Computed values

Compound & Space group & Functional & Result \\
\hline
SrMg2Ag3 & No. 191 & r2SCAN meta-GGA & resistivity times mean free path along worst axis 16.3 ×10⁻¹⁶ Ω m² \\
Na2CdSnSeS3 & No. 1 & GGA-PBEsol & static dielectric constant 8.2 \\